Simulation summary

trigonal As3Ga4In2Sb3 (#156); LDA (remark: doubtful: it includes the strain energy of another functional's geometry); enthalpy of formation -0.2 eV/atom
Tl2Sc2SnSe6 (C2/m); r²SCAN+rVV10; enthalpy of formation -1.1 eV/atom
orthorhombic AgAlSe2 (#33); PET-OMAD-S (machine-learned potential); enthalpy of formation -0.6 eV/atom
Hf2MnHg2 (I4/mmm); r2SCAN; enthalpy of formation 0.0 eV/atom
Cu2Te3 (C2/m); optB86b-vdW; enthalpy of formation 0.0 eV/atom
TlVO3 (Pnma); r2SCAN; enthalpy of formation -2.1 eV/atom
Hf3Al (Pm-3n); PBEsol; enthalpy of formation -0.2 eV/atom
LiTlMg6O8 (Fm-3m); r2SCAN; enthalpy of formation -2.5 eV/atom